Computed values

| Compound | Symmetry | Method | Result |
|---|---|---|---|
| ZrTa3Si2 | #42 | BEEF-vdW | volume of the conventional unit cell 405.5 Å³; number of formula units Z 4 |
| C10H6F4O4 | #14 | r2SCAN+rVV10 | volume of the conventional unit cell 471.8 Å³; number of atoms in the cell 48 |
| NaLaRuH6 | #216 | r²SCAN | volume of the conventional unit cell (36 atoms) 387.8 Å³ |
| Rh2In3Sb | Pn-3m | r²SCAN | volume of the conventional unit cell 252.8 Å³; number of formula units Z 2 |
| NbCu | #187 | MACE-MPA-0 (machine-learned potential) | volume of the conventional unit cell (Z = 1) 31.65 Å³ |
| Ca2Se3 | #2 | r2SCANh | volume of the conventional unit cell 132.4 Å³; number of formula units Z 1 |
| In6GaSb7 | R3 | SevenNet-l3i5+D3(BJ) (machine-learned potential) | volume of the conventional unit cell (hexagonal axes, Z = 3) 1432 Å³ |
| CoPt2PdSi4 | #6 | SevenNet-0 (machine-learned potential) | volume of the conventional unit cell 115.0 Å³; number of atoms in the cell 8; volume per atom 14.37 Å³ |
| VFeIr2 | #47 | GGA-PBEsol | volume of the conventional unit cell (Z = 1) 52.00 Å³ |
| SnGeSiO6 | #3 | GGA-PBE | volume of the conventional unit cell 160.1 Å³; number of formula units Z 1 |
| Rb2NaAgTiTe4 | #21 | LDA | volume of the conventional unit cell 607.2 Å³; number of atoms in the cell 18; volume per atom 33.73 Å³ |
| PdO2F | #20 | HSE06 | volume of the conventional unit cell (Z = 4) 190.2 Å³ |
| Zr3TiN4 | #166 | r²SCAN | volume of the conventional unit cell (hexagonal axes) 274.3 Å³; number of formula units Z 3 |
| LiRu2Si | Fm-3m | r²SCAN | volume of the conventional unit cell (Z = 4) 191.3 Å³ |
| KLiY2Ge2S6 | #2 | r2SCAN+rVV10 | volume of the conventional unit cell (12 atoms) 290.3 Å³ |
| ZnCdAt4 | #17 | LDA | volume of the conventional unit cell (12 atoms) 475.0 Å³ |